First-principles data

formula  symmetry  case  functional  result
Co₁₂NiPd₃  P6̄m2  -  PBEsol+DMFT  Sommerfeld coefficient γ 300.8 mJ/(mol K²)
Na₅InS₄  P2₁/m  -  DFT-r2SCAN  S_vib(50 K) 36 J/(mol K); S_vib(100 K) 114 J/(mol K); S_vib(200 K) 244 J/(mol K); S_vib(298 K) 335 J/(mol K); S_vib(600 K) 503 J/(mol K); S_vib(1000 K) 629 J/(mol K)
YPd2Al5  Immm  -  DFT-r2SCAN  convex hull distance ΔE_hull 58 meV atom⁻¹; cohesive energy (E_coh) 4.50 eV atom⁻¹; Fermi-level density of states 0.25 per eV per atom; bare electronic specific heat coefficient γ 4.80 mJ/(mol K²); D_calc 5.11 g/cm^3
Zr₂Nb₂CO₃  Cmmm  -  PBEsol+DMFT  Sommerfeld coefficient γ 7.504 mJ/(mol K²)
SrZn2As2  P-3m1  -  DFT-r2SCAN  C_v(50 K) 45.5 J/(mol K); C_v(100 K) 90.0 J/(mol K); C_v(200 K) 114.0 J/(mol K); C_v(298 K) 119.5 J/(mol K); C_v(600 K) 123.5 J/(mol K); C_v(1000 K) 124.5 J/(mol K)
Pt₇Cu  Fm3̄m  -  DFT-r2SCAN  S_vib(50 K) 41.6 J/(mol K); S_vib(100 K) 124.0 J/(mol K); S_vib(200 K) 243.2 J/(mol K); S_vib(298 K) 319.2 J/(mol K); S_vib(600 K) 456.0 J/(mol K); S_vib(1000 K) 557.6 J/(mol K)
Y₃AlC  Pm3̄m  -  PET-OMAD-S (machine-learned potential)  coefficient of linear expansion at room temperature averaged over the three principal axes 9.994 ppm/°C; heat-capacity-weighted average of the mode Grüneisen parameters at room temperature 1.408; Cp (300 K) 114.70 J/(mol K); entropy (298.15 K) 159.30 J/(mol K)
La₅Sn₁₁  Immm  -  DFT-r2SCAN  convex hull distance ΔE_hull 24 meV atom⁻¹; cohesive energy (E_coh) 4.14 eV atom⁻¹; Fermi-level density of states 0.47 per eV per atom; bare electronic specific heat coefficient γ 17.6 mJ/(mol K²); D_calc 7.02 g/cm^3; energy of formation including the spin-orbit interaction -0.669 eV atom⁻¹
Ba₂MnB₆O₁₂  R3̄  -  r²SCAN+U  S_vib(50 K) 29 J/(mol K); S_vib(100 K) 105 J/(mol K); S_vib(200 K) 242 J/(mol K); S_vib(298 K) 355 J/(mol K); S_vib(600 K) 615 J/(mol K); S_vib(1000 K) 850 J/(mol K)
HfTi3C3Si  R3m  +0.5% uniaxial strain along [0001]  PBEsol+DMFT  Sommerfeld coefficient γ 6.296 mJ/(mol K²)
Y2CoGe3  Cm  -  DFT-r2SCAN  convex hull distance ΔE_hull 120 meV atom⁻¹; cohesive energy (E_coh) 4.72 eV atom⁻¹; Fermi-level density of states 0.49 per eV per atom; bare electronic specific heat coefficient γ 6.96 mJ/(mol K²); D_calc 6.58 g/cm^3
Ca₂In₈Ga  P4/mmm  -  DFT-r2SCAN  cohesive energy (E_coh) 2.66 eV atom⁻¹; Fermi-level density of states 0.40 per eV per atom; bare electronic specific heat coefficient γ 10.3 mJ/(mol K²); D_calc 6.24 g/cm^3